Simulation summary

Task: estimate the r2SCAN+rVV10, an upper bound result for 2H-LiNbSe2 (space group P63/mmc).
Answer: E_nonpolar − E_polar 0.0 meV/atom and polarisation reversal barrier 0.0 meV/atom

Task: estimate the r2SCAN result for CsAcGeTe4 (space group P21).
Answer: E_nonpolar − E_polar 8.4 meV/atom

Task: estimate the r2SCAN+rVV10 result for NaSiO2(OH) (space group P1).
Answer: E_nonpolar − E_polar 37.4 meV/atom and polarisation reversal barrier 237.5 meV/atom

Q: What does optB86b-vdW give for PbHg2I6 (space group P1)?
A: The E_nonpolar − E_polar is -2.2 meV/atom and the polarisation reversal barrier is 9.4 meV/atom.

Task: estimate the PBEsol result for gallium oxide hydroxide (space group R3m).
Answer: E_nonpolar − E_polar 4.0 meV/atom and polarisation reversal barrier 4.0 meV/atom

Task: estimate the r2SCAN+rVV10 result for KOH·H2O (space group Cm).
Answer: E_nonpolar − E_polar 84.6 meV/atom and polarisation reversal barrier 84.6 meV/atom